Calculated properties

crystal & symmetry & system & theory & result \\
\hline
Sr$_3$GeO & Pnma, no. 62 & 6 GPa & HSE06 & calculated minimum direct band gap 0.649 eV; median optical transition energy 2.886 eV \\
Au$_5$BiF$_8$ (gold bismuth fluoride) & C2/m, no. 12 & - & HSE06 & calculated minimum direct band gap 1.807 eV \\
KPbIrH$_6$ (potassium lead iridium hydride) & F$\bar{4}$3m, no. 216 & - & LC-ωPBE & calculated minimum direct band gap 7.910 eV; elastic stiffness constant C$_{11}$ 69.44 GPa; elastic stiffness constant C$_{12}$ 28.19 GPa; elastic stiffness constant C$_{44}$ -20.49 GPa \\
Cu2ZnGeTe4 & I-4 & +2% uniaxial strain along [100], other dimensions held & HISS+SOC & calculated minimum direct band gap 0.920 eV; elastic strain energy 2.555 meV atom⁻¹; uniaxial stress σ (positive in tension) 1.489 GPa \\